Computed values

* In5CoHo (#123): r2SCAN resistivity times mean free path along worst axis 28.8 ×10⁻¹⁶ Ω m²
* Bi6Ti6Zr (#191): r2SCAN resistivity times mean free path along worst axis 26.9 ×10⁻¹⁶ Ω m²
* Ag5Ca3F12 (#189): r2SCAN resistivity times mean free path along worst axis 600 ×10⁻¹⁶ Ω m², spin polarisation of current -98 %
* Ir4NiCr3 (#139): r2SCAN resistivity times mean free path along worst axis 22.9 ×10⁻¹⁶ Ω m²
* GaPd4Mn3 (#139): r2SCAN resistivity times mean free path along worst axis 19.0 ×10⁻¹⁶ Ω m², spin polarisation of current 25 %
* RuNi2LaB (#123): r2SCAN resistivity times mean free path along worst axis 42.4 ×10⁻¹⁶ Ω m²
* TiTa5C6 (C2/m): r2SCAN resistivity times mean free path along worst axis 9.04 ×10⁻¹⁶ Ω m²
* Y6C3S2 (#12): r2SCAN resistivity times mean free path along worst axis 47.2 ×10⁻¹⁶ Ω m², spin polarisation of current 11 %